Simulation summary

- bilayer with WTe2 on top of HfS2: HSE06 with r²SCAN's spin-orbit shift (remark: unreliable, as it has next to no gap) computed bandgap of HfS2 2.007 eV, computed bandgap of WTe2 1.139 eV
- bilayer with MoxW1−xSe2 (x = 0.5) on top of WTeS: HSE06 with r²SCAN's spin-orbit shift computed bandgap of WTeS 1.649 eV, computed bandgap of Mo0.5W0.5Se2 1.759 eV
- bilayer with SiH on top of ZrSe2: HSE06 with r²SCAN's spin-orbit shift computed bandgap of ZrSe2 1.08 eV, computed bandgap of SiH 2.91 eV
- bilayer with MoSeTe on top of MoS2: HSE06 with r²SCAN's spin-orbit shift computed bandgap of MoS2 2.07 eV, computed bandgap of MoSeTe 1.59 eV